crystal  functional  valence offset (film less substrate) [eV]  conduction offset (film less substrate) [eV]
Fm-3m RbI(110) on P42/mnm TiO2(110), fit 2  r²SCAN+rVV10 with HSE06 band edges  1.07  2.30